Computed values

DFT-r2SCAN run on TiPtS2 [P3m1, trigonal] finished: formation energy from the elements = -0.8 eV per atom
r2SCAN+rVV10 run on ZnAg2Ba6 [Fmmm, orthorhombic] finished: formation energy from the elements = -0.2 eV per atom